r2SCAN gives Ta2Se3 (P21/m) a volume of the conventional unit cell of 203.4 Å³ and a number of atoms in the cell of 10.
PBEsol predicts that wurtzite GeSi has a unit cell volume of 85.70 Å³ and a number of formula units Z of 2.
Stillinger-Weber (force field) gives HgS₂Zn (P3m1) a conventional cell volume of 178.6 Å³, a number of formula units Z of 2 and a volume per atom of 22.32 Å³.
PBE gives CN₂NbZr₂ (Immm) a cell volume of 142.9 Å³ and a number of formula units Z of 2.
PET-OMat-S (machine-learned potential) predicts that Sn (P63/mmc) has a conventional cell volume of 294.5 Å³ and a number of atoms in the cell of 8.
PBEsol gives rhombohedral LaGaO3 (R-3c) a unit cell volume (hexagonal axes) of 350.6 Å³, a number of atoms in the cell of 30 and a volume per atom of 11.69 Å³.
r2SCAN gives wurtzite MgTe (P63mc) a unit cell volume (Z = 2) of 134.9 Å³.
r2SCAN predicts that RhCo3 (Pm-3m) (remark: doubtful) has a unit cell volume of 47.56 Å³ and a number of atoms in the cell of 4.